Computed values

Ca6PtAu in Amm2 by r²SCAN → elastic tensor component C44 14.9 GPa, elastic tensor component C55 10.5 GPa, elastic tensor component C66 19.5 GPa